Computed values

Compound & Case & Theory & Trap level Et − Ev (0/-) [eV] & Trap depth Ec − Et (0/-) [eV] \\
\hline
stannite ZnCu2SiTe4 & aluminum substituting for silicon & HSE06 & 0.04 & 1.10 \\